Within r2SCAN, the (130) facet of Fe4CoAl5 (space group P4/m) is found to have a work function of 4.66 eV.
Within r2SCAN, the (001) facet of ScPdGa2 (space group Cmcm) (top layer Ga, then ScPd) is found to have a work function of 4.17 eV.
The (11-20) surface of Ca2Ni3CuSi2 (space group P3m1) (6.0 Å film) was studied in PBEsol, where its work function equals 3.88 eV.
The (0001) surface of Zr2Fe3Si (space group P63/mmc) was studied in r2SCAN, where its work function equals 3.55 eV.
Within r2SCAN, the (101) facet of NdRuAsO (space group P4/nmm) (top layer As, then RuO) is found to have a work function of 4.22 eV.
The (110) facet of YRhSb (space group F-43m) (slab thickness = 11.4 Å) was studied in AM05, where its work function equals 3.18 eV.
The (010) facet of YNb2O6 (space group C2/m) (slab thickness = 3.8 Å) was studied in r²SCAN+D3(BJ), where its work function equals 3.62 eV.
The (11-20) facet of hP6-tungsten diboride was studied in r2SCAN, where its work function equals 4.34 eV.
The (100) surface of SrZn3 (space group Pmmn) (4.3 Å film) was studied in HSE06, where its work function equals 3.10 eV.
Within r²SCAN+rVV10, the (111) facet of NaCl-type indium(II) telluride is found to have a work function of 4.12 eV.
Within r2SCAN, the (010) surface of Pd5In3 (space group Pbam) (ending in PdIn over Pd) is found to have a work function of 4.49 eV.
Within r²SCAN+rVV10, the (110) surface of BaPtAs (space group P213) (ending in Ba over BaPtAs) is found to have a work function of 2.12 eV.